Within r2SCAN+rVV10, Zr(H2PO4)(PO4)·2H2O (space group P21, no. 4) is found to have a hole mass (along b) of 2.7 m_e and a hole mass (along a) of 14 m_e.
Within r2SCAN+U, NaCa2MoF8 (space group Cmmm, no. 65) is found to have a hole mass (along b) of 18 m_e.
Within r2SCAN+rVV10, K4LaTb3Se8 (space group R-3m, no. 166) is found to have a hole mass (in the ab plane) of 0.57 m_e and a hole mass (along c) of 2.9 m_e.
C30H46 (space group P-1, no. 2) was studied in r2SCAN+rVV10, where its hole mass (at 9° from the normal to the ab plane) equals 3.7 m_e and its hole mass (at 9° from a) equals 6.5 m_e.
Within r2SCAN+rVV10, C12H6N4 (space group P21/c, no. 14) is found to have a hole mass (at 3° from a) of 4.0 m_e.
Within r2SCAN+rVV10, YCuS2 (space group R-3m) is found to have a hole mass (in the ab plane) of 0.95 m_e and a hole mass (along c) of 0.51 m_e.
Within r2SCAN, FrRb2SiF7 (space group P4/mbm, no. 127) is found to have a hole mass (along c) of 0.51 m_e.
Within r2SCAN, CrSbSe (space group P21/c, no. 14) is found to have a hole mass (along [101]) of 0.19 m_e, a hole mass (along [10−1]) of 0.54 m_e and a hole mass (along b) of 0.96 m_e.
RbCO2F (space group P21/m) was studied in r2SCAN, where its hole mass (along b) equals 4.7 m_e and its hole mass (at 2° from a) equals 12 m_e.
CoMn2O4 (space group P41) was studied in r2SCAN+U, where its hole mass (in the ab plane) equals 5.3 m_e and its hole mass (along c) equals 1.9 m_e.
SrCeVO4 (space group I4mm, no. 107) was studied in r2SCAN+U, where its hole mass (in the ab plane) equals 24 m_e.
GeV4S8 (space group I-4m2, no. 119) was studied in r2SCAN, where its hole mass (in the ab plane) equals 3.9 m_e and its hole mass (along c) equals 4.6 m_e.
Within r2SCAN+rVV10, CsAgMnTe2 (space group Cmme) is found to have a hole mass (along a) of 0.82 m_e, a hole mass (along c) of 2.6 m_e and a hole mass (along b) of 3.7 m_e.
Within r2SCAN+rVV10, Ga4Te3 (space group Pnnm, no. 58) is found to have a hole mass (along b) of 0.11 m_e, a hole mass (along c) of 0.27 m_e and a hole mass (along a) of 1.2 m_e.
BaMnWO6 (space group P312, no. 149) was studied in r2SCAN+U, where its hole mass (in the ab plane) equals 2.6 m_e and its hole mass (along c) equals 4.7 m_e.
Within r2SCAN+U, Mn12O7F17 (space group P1, no. 1) is found to have a hole mass (along [1−10]) of 0.78 m_e.